[HSE06] ferroelectric orthorhombic hafnium dioxide, Ti-vacancy pair (Ti_{Hf}–Va_{Hf}) (remark: Ti_Hf–v_Hf(+2) can rearrange into a lower defect; the host may rearrange around Ti_Hf–v_Hf(+2); Ti_Hf–v_Hf can rearrange into a lower defect): spin magnetic moment in the +2 charge state = 2 μB